compound; symmetry; theory; E_form [eV per atom]
IrOsO4; I4_1md, tetragonal; r2SCAN meta-GGA; -1.02
ThCo3; C2/m, monoclinic; r2SCAN meta-GGA; -0.05
RbRh2P2; I4/mmm, tetragonal; r2SCAN meta-GGA; -0.85
CaRuRh2B2; Cmmm; DFT (PBEsol); -0.53
RbKZnPb; P2_1/m, monoclinic; r²SCAN+rVV10; -0.19
MgHfPt2Sb2; I-42d, tetragonal; r2SCAN meta-GGA; -0.96
TlScO2; Pmmn, orthorhombic; optB86b-vdW; -2.56
Pb2CdWO6; R3, rhombohedral; r2SCAN meta-GGA; -1.74